Simulation summary

## monoclinic SrMg₂Si₂ (space group P2₁/m)
r2SCAN results
CIE L*: 75
CIELAB a* (+ red, − green): -2
yellowness (b*): -5
C* (CIELAB color): 5